At the HSE06 level, In2S2Se [Imm2, orthorhombic] shows a calculated minimum direct energy gap of 1.296 eV and a harmonic average of the effective mass of holes over crystal directions of 0.978 m_e.
At the r2SCAN+SOC level, cubic BaZrO3 [Pm-3m] shows an energy separation between the VBM and the split-off band of 0.017 eV, a spin-orbit-induced spin splitting in the valence band of 0.00 meV, a VB spin-splitting coefficient α of 0.00 eV Å, a ΔSO (conduction band) of 0.083 eV and a spin-orbit-induced spin splitting in the conduction band of 0.00 meV.